Computed values

* Nb5Ge3 (I4/mcm), at 300 K: DFT (r2SCAN) percentage ratio of third-order to harmonic forces under classical thermal sampling 13, four-phonon percentage of the total scattering rate of heat-carrying phonons 7, tunnelling contribution as a percentage of thermal conductivity 3
* tetragonal Rb3Ca2H7 (I4/mmm, no. 139): DFT (r2SCAN) hydrostatic pressure coefficient of the energy gap -0.6 meV/GPa, theoretical ∂Eg/∂(ln V) 0.01 eV, theoretical hydrostatic deformation potential of the lowest direct gap (dE/d ln V) 0.11 eV, bulk modulus −V(∂P/∂V) 21.1 GPa
* triclinic Lu6CoBr10 (P-1, no. 2): r2SCAN+rVV10 mean net atomic charge of Lu from Bader analysis 1.70 e, mean net atomic charge of Co from Bader analysis -2.81 e, mean net atomic charge of Br from Bader analysis -0.74 e
* Rb2O(110)/CuGaSe2(110) stack: r2SCAN+rVV10 work of interfacial separation 1.23 J/m², shortest film–substrate distance 1.78 Å, interface dipole Δ -3.17 eV
* trigonal Ba2MgH6 (P-3m1, no. 164): DFT (r2SCAN) (remark: without LO-TO splitting) highest optical phonon frequency at Γ 1231 cm^-1
* monoclinic MgBr2·2H2O (C2/m, no. 12): r2SCAN+rVV10 theoretical Eg (direct) 5.14 eV
* GaSbO3 (Cc): DFT (r2SCAN) Ga–O nearest-neighbor distance 1.83 Å, Sb–O nearest-neighbor distance 2.00 Å
* orthorhombic LaYMn2Co2As4 (C222, no. 21), at the lattice parameters of LaYMn2Co2P4: DFT (r2SCAN) lowest optical phonon frequency at Γ (imaginary shown as negative) 51.87 cm^-1
* orthorhombic CsSb (P212121, no. 19), 121Sb Mössbauer resonance: r2SCAN+rVV10 average isomer shift relative to InSb -0.51 mm/s
* tetragonal ScHf2AuN (P4/mmm, no. 123): DFT (r2SCAN) interband ε2 averaged over 800–2500 nm 14
* cubic MgIrCuGa (F-43m, no. 216): rVV10+SOC lowest optical phonon frequency at Γ (imaginary shown as negative) 105.6 cm^-1
* orthorhombic LaNi4In (Cmmm, no. 65): DFT (r2SCAN) average Bader volume of La 20.5 Å³, average Bader volume of Ni 14.0 Å³, average Bader volume of In 18.5 Å³
* Bi2GeTe4(0001)/BaO2(001) stack: r2SCAN+rVV10 work of interfacial separation 0.34 J/m², shortest film–substrate distance 3.38 Å, interface dipole Δ 0.24 eV
* Sr6BiO8 (Fm-3m): DFT (r2SCAN) bismuth site moment 0.08 μ_B
* Ta3SeBr4Cl3 (P3m1): r2SCAN+rVV10 shifted to the HSE06 gap theoretical absorption onset energy minus bandgap 0.00 eV, photon energy at which the direct absorption coefficient reaches 10 μm⁻¹ 1.81 eV, α at 589 nm (direct transitions only) 6.7 per μm, photovoltaic efficiency limit of a 0.5 μm film from direct optical transitions 25.8 %
* tetragonal Cs3ZrOF5 (I4mm, no. 107): DFT (r2SCAN) mean net atomic charge of Cs from Bader analysis 0.91 e, mean net atomic charge of Zr from Bader analysis 2.72 e, mean net atomic charge of O from Bader analysis -1.31 e, mean net atomic charge of F from Bader analysis -0.83 e
* ordered Hf0.5Zr0.5O2 (Pc, no. 7), vacancy-tantalum pair (V_O–Ta_Hf), ordered alloy: DFT (r2SCAN) ε(+1/+3) − Ev 2.76 eV, ε(0/+1) − Ev 3.74 eV, ε(-1/0) − Ev 4.05 eV, ε(-2/-1) − Ev 4.05 eV, ε(-3/-2) − Ev 4.22 eV
* tetragonal LuCoGe3 (I4mm, no. 107): DFT (PBEsol) (remark: without LO-TO splitting) highest optical phonon frequency at Γ 332 cm^-1
* monoclinic EuAcAl3O7 (P21, no. 4): DFT (r2SCAN) Eu 5d orbital occupancy per atom 0.8, mean energy of the filled europium 5d states measured from the valence band edge -6.36 eV, Eu 4f orbital occupancy per atom 7.0, mean energy of the filled europium 4f states measured from the valence band edge -0.08 eV, Al 3p orbital occupancy per atom 0.7, mean energy of the filled aluminum 3p states measured from the valence band edge -7.49 eV
* AgCu2SbSe4 (I-42m), holes: r2SCAN + spin-orbit coupling (remark: The undoped crystal's own electrons and holes change the coefficient by 10 μV/K or more up to 10²⁰ per cm³ at 300 K, up to 10²⁰ at 600 K and up to 10²¹ at 900 K, and the second set's often at heavier doping and lower temperature too. Those values, of which some even have their sign reversed, hang on the overlap, and on giving electrons and holes the same relaxation time. r2SCAN can close a real gap) Seebeck coefficient (1e+18 cm⁻³ doping, 900 K) 30 μV K⁻¹, Seebeck coefficient (1e+19 cm⁻³ doping, 900 K) 34 μV K⁻¹, Seebeck coefficient (1e+20 cm⁻³ doping, 900 K) 68 μV K⁻¹, Seebeck coefficient (1e+21 cm⁻³ doping, 900 K) 133 μV K⁻¹
* hexagonal NaNb3O5F6 (P6322, no. 182): r2SCANh, of the electrons alone, at long wavelengths linear birefringence 0.473, n 1.776
* tetragonal SrCr3Ga5 (P4/nmm, no. 129): DFT (r2SCAN) maximum local magnetic moment 3.43 μ_B, magnetization 0.00 T, modulus of the electron spin polarization P(EF) 0.00 %, E(lowest non-FM order) − E(FM) -205 meV per magnetic atom
* hexagonal MnPtGa (P63/mmc), dilute Si solute: DFT (r2SCAN) (remark: it replaces Ga; with a chemical potential of -0.45 eV for the replaced atom) heat of solution with respect to the pure elemental solute -0.48 eV
* orthorhombic ordered GaSe0.5S0.5 (Pmn21, no. 31), isolated sheet, 1L: PET-OMat-S+D3(BJ) (machine-learned potential) cleavage energy Ecl 0.28 J/m²